Calculated properties

compound	symmetry	theory	result
Janus SnSSe	P3m1	PET-OMAD-S+D3(BJ) (machine-learned potential)	unit cell volume (Z = 1) 66.82 Å³
monoclinic Ag$_8$Al$_8$PoS$_{15}$	#5	r2SCAN	unit cell volume (64 atoms) 1395 Å³
matlockite-type BaFBr	-	vdW-DF-C09	unit cell volume (6 atoms) 148.4 Å³; volume per atom 24.73 Å³
trigonal Li$_7$Pt$_2$As$_3$	#156	PBE	unit cell volume 169.6 Å³; number of atoms in the cell 12
monoclinic LiWO$_3$(OH)·H$_2$O	#4	r2SCAN+rVV10	unit cell volume (20 atoms) 183.8 Å³
rhombohedral AlGaZnO$_4$	#160	PBEsol	unit cell volume (hexagonal axes, 21 atoms) 216.7 Å³; volume per atom 10.32 Å³
CsCu3S2	P-3m1	PET-MAD-S 1.6+D3(BJ) (machine-learned potential)	unit cell volume 155.3 Å³; number of atoms in the cell 6; volume per atom 25.88 Å³
tetragonal MgHf$_3$N$_4$	#139	r2SCAN+rVV10	unit cell volume 179.2 Å³; number of formula units Z 2
GdB2C2	P4/mbm	r2SCAN	unit cell volume 104.7 Å³; number of formula units Z 2
tetragonal TiInN$_2$	#123	PET-OMat-S (machine-learned potential)	unit cell volume 45.89 Å³; number of atoms in the cell 4; volume per atom 11.47 Å³
orthorhombic caesium telluride	#62	r2SCAN+rVV10	unit cell volume (12 atoms) 583.1 Å³
monoclinic Cu$_2$CdGeTe$_2$Se$_2$	#5	optPBE-vdW	unit cell volume 434.0 Å³; number of atoms in the cell 16; volume per atom 27.13 Å³
tetragonal Nb$_3$MoRu$_2$	#123	PET-OMat-S (machine-learned potential)	unit cell volume 98.34 Å³; number of atoms in the cell 6
monoclinic InOsO$_4$	#14	r2SCAN	unit cell volume (12 atoms) 141.8 Å³
KAg3S2	P-3m1	r2SCAN	unit cell volume (Z = 1) 164.5 Å³
Ga8Ge2As8H9Cl8F	P3m1	r2SCAN+rVV10	unit cell volume 749.5 Å³; number of formula units Z 1
wurtzite cuprous iodide	-	MS2	unit cell volume (4 atoms) 107.2 Å³
monoclinic ScInCd$_2$Al$_2$O$_8$	#6	SevenNet-0 (machine-learned potential)	unit cell volume (Z = 1) 174.7 Å³; volume per atom 12.48 Å³
Sc2SbS	R3m	PBEsol	unit cell volume (hexagonal axes, 12 atoms) 252.9 Å³
cubic PdIn$_2$	#225	r2SCAN+rVV10	unit cell volume (Z = 4) 258.2 Å³; volume per atom 21.52 Å³
tetragonal Zr$_4$RhIn	#123	PBEsol	unit cell volume 122.8 Å³; number of formula units Z 1
Ag3Sb	P63/mmc	MACE-MPA-0 (machine-learned potential)	unit cell volume 160.7 Å³; number of formula units Z 2
trigonal Hf$_3$SnS$_8$	#164	rVV10	unit cell volume 275.7 Å³; number of atoms in the cell 12
tetragonal InSnO$_3$F	#84	r2SCAN	unit cell volume 306.5 Å³; number of formula units Z 4; volume per atom 12.77 Å³
diamond cubic silicon	-	r2SCAN	unit cell volume (8 atoms) 161.8 Å³
tetragonal Al$_3$BP$_4$	#115	PBEsol	unit cell volume 144.5 Å³; number of atoms in the cell 8
orthorhombic GaAlB$_2$P$_4$	#44	rev-vdW-DF2	unit cell volume 321.7 Å³; number of formula units Z 2
tetragonal barium triselenide	#113	PBEsol	unit cell volume 215.4 Å³; number of formula units Z 2
orthorhombic Li$_5$Mo$_7$N$_{12}$	#36	r2SCAN	unit cell volume 898.6 Å³; number of atoms in the cell 96
orthorhombic NaGe$_2$N$_3$	#36	r2SCAN	unit cell volume 292.3 Å³; number of formula units Z 4; volume per atom 12.18 Å³
Ba2NbO(PO4)2F	P1	r2SCAN	unit cell volume (15 atoms) 256.6 Å³
trigonal SrMgAg$_2$In$_2$	#164	PBEsol	unit cell volume 144.4 Å³; number of formula units Z 1